tetragonal HgTl2GeTe4(1 0 0) slab (space group I-42m, #121), slab thickness = 4.2 Å by HSE06 => surface IP 5.40 eV